First-principles data

Li₂TiSiO₅ in #15
functional: r2SCAN meta-GGA
density ρ: 3.05 g/cm^3
energy above the lowest-energy combination of other phases: 66 meV per atom
E_coh per atom: 5.85 eV per atom